Simulation summary

Ru<sub>4</sub>BaKAs<sub>4</sub> (Cmmm); r²SCAN; cell volume (Z = 2) 429.2 Å³
ScYLa<sub>2</sub>O<sub>6</sub> (P-6m2); r²SCAN; unit-cell volume 196.8 Å³; number of atoms in the cell 10
Pd<sub>2</sub>HfMg (Fm-3m); PET-OMAD-S (machine-learned potential); unit cell volume (16 atoms) 267.1 Å³
L12 Ir<sub>3</sub>Zr (Pm-3m); r²SCAN; unit cell volume (4 atoms) 61.88 Å³; volume per atom 15.47 Å³
PtZnMgO<sub>4</sub> (Imma); SevenNet-l3i5 (machine-learned potential); conventional cell volume 320.9 Å³; number of formula units Z 4
orthorhombic RuB<sub>2</sub>; mBEEF; cell volume V 52.96 Å³; number of atoms in the cell 6; volume per atom 8.827 Å³
CoBi<sub>2</sub>O<sub>5</sub> (P2<sub>1</sub>/c); r2SCAN+U+rVV10; volume of the conventional unit cell (Z = 8) 831.4 Å³
Ti6Nb2Mo (P-3m1); r²SCAN; volume of the conventional unit cell 154.3 Å³; number of atoms in the cell 9
Cd<sub>5</sub>Te<sub>4</sub>Cl<sub>2</sub> (C2/c); r2SCAN+rVV10; unit cell volume (Z = 4) 1396 Å³
Ti<sub>2</sub>ZrHfSi<sub>4</sub> (Pm); PET-OMAD-S (machine-learned potential); unit cell volume 126.9 Å³; number of formula units Z 1
In<sub>3</sub>ScCd<sub>2</sub>O<sub>8</sub> (R-3m); GGA-PBEsol; unit cell volume (hexagonal axes, Z = 3) 572.2 Å³
CsSrBi (P4/nmm); GGA-PBEsol; conventional cell volume 290.4 Å³; number of atoms in the cell 6
MnNa<sub>2</sub>KF<sub>6</sub> (P-3); r2SCAN+U; unit cell volume (Z = 2) 270.6 Å³
CdHg11S12 (Pm); MACE-MPA-0+D3(BJ) (machine-learned potential); conventional cell volume (24 atoms) 624.7 Å³
Zn<sub>2</sub>MgTe<sub>3</sub> (I-4m2); r2SCAN+rVV10; conventional cell volume (Z = 2) 357.7 Å³; volume per atom 29.81 Å³
orthorhombic Sb<sub>2</sub>O<sub>3</sub> (Pccn); GGA-PBEsol; unit cell volume 329.2 Å³; number of formula units Z 4